Computed values

Calculations on monoclinic Ti6ZnAl3 (No. 11) with r2SCAN yield a Ti-3d N(EF) per eV per Ti atom of 0.57, a Zn-3d N(EF) per eV per Zn atom of 0.009 and an Al-3p N(EF) per eV per Al atom of 0.14. Calculations on TiPdZn (P-3m1) with r2SCAN yield a Ti-3d N(EF) per eV per Ti atom of 0.70, a Pd-4d N(EF) per eV per Pd atom of 0.11 and a Zn-3d N(EF) per eV per Zn atom of 0.008. Calculations on MnRhGa (P63/mmc) with r2SCAN yield a Mn-3d N(EF) per eV per Mn atom of 0.31, a Rh-4d N(EF) per eV per Rh atom of 0.42, a Ga-4s N(EF) per eV per Ga atom of 0.031 and a Ga-4p N(EF) per eV per Ga atom of 0.29. Calculations on Y3MgPd12 (P4/mmm) with r2SCAN yield an Y-4d N(EF) per eV per Y atom of 0.42 and a Pd-4d N(EF) per eV per Pd atom of 0.56. With r2SCAN, we obtain for hexagonal La5NiPb3 (No. 193) a La-5d N(EF) per eV per La atom of 1.00, a La-4f N(EF) per eV per La atom of 0.079, a Ni-3d N(EF) per eV per Ni atom of 0.30, a Pb-6s N(EF) per eV per Pb atom of 0.014 and a Pb-6p N(EF) per eV per Pb atom of 0.26. Calculations on TiNbZn4 (Pmmm) with r2SCAN yield a Ti-3d N(EF) per eV per Ti atom of 1.42, a Nb-4d N(EF) per eV per Nb atom of 1.00 and a Zn-3d N(EF) per eV per Zn atom of 0.020. With r2SCAN, we obtain for Ca2Pd5Au12 (R-3m) a Ca-3d N(EF) per eV per Ca atom of 0.14, a Pd-4d N(EF) per eV per Pd atom of 0.38 and an Au-5d N(EF) per eV per Au atom of 0.077. Calculations on Ag8P (I4/mmm) with r2SCAN yield an Ag-4d N(EF) per eV per Ag atom of 0.046 and a P-3p N(EF) per eV per P atom of 0.74. Calculations on tetragonal Ca2ZnGa (No. 123) with r2SCAN yield a Ca-3d N(EF) per eV per Ca atom of 0.43, a Zn-3d N(EF) per eV per Zn atom of 0.006, a Ga-4s N(EF) per eV per Ga atom of 0.043 and a Ga-4p N(EF) per eV per Ga atom of 0.69. With r2SCAN, we obtain for cubic MgTiRuRh (No. 216) a Ti-3d N(EF) per eV per Ti atom of 0.79, a Ru-4d N(EF) per eV per Ru atom of 0.57 and a Rh-4d N(EF) per eV per Rh atom of 0.35. With r2SCAN, we obtain for orthorhombic Nb5Ir (No. 65) a Nb-4d N(EF) per eV per Nb atom of 0.63 and an Ir-5d N(EF) per eV per Ir atom of 0.47. With r2SCAN, we obtain for Sr6Au2P (Pnnm) a Sr-4d N(EF) per eV per Sr atom of 0.54, an Au-5d N(EF) per eV per Au atom of 0.018 and a P-3p N(EF) per eV per P atom of 0.31. Calculations on orthorhombic La2PdSn3 (No. 25) with r2SCAN yield a La-5d N(EF) per eV per La atom of 0.53, a La-4f N(EF) per eV per La atom of 0.059, a Pd-4d N(EF) per eV per Pd atom of 0.10, a Sn-5s N(EF) per eV per Sn atom of 0.038 and a Sn-5p N(EF) per eV per Sn atom of 0.16. With r2SCAN, we obtain for tetragonal La2CoPd3As4 (No. 115) a La-5d N(EF) per eV per La atom of 0.27, a La-4f N(EF) per eV per La atom of 0.075, a Co-3d N(EF) per eV per Co atom of 0.28, a Pd-4d N(EF) per eV per Pd atom of 0.16, an As-4s N(EF) per eV per As atom of 0.019 and an As-4p N(EF) per eV per As atom of 0.22. Calculations on orthorhombic AmPt (No. 63) with r2SCAN yield an Am-6d N(EF) per eV per Am atom of 0.25, an Am-5f N(EF) per eV per Am atom of 1.87 and a Pt-5d N(EF) per eV per Pt atom of 0.33. With r2SCAN+rVV10, we obtain for rhombohedral LaYTe2 (No. 166) a La-5d N(EF) per eV per La atom of 0.97, a La-4f N(EF) per eV per La atom of 0.25, an Y-4d N(EF) per eV per Y atom of 0.84, a Te-5s N(EF) per eV per Te atom of 0.007 and a Te-5p N(EF) per eV per Te atom of 0.077.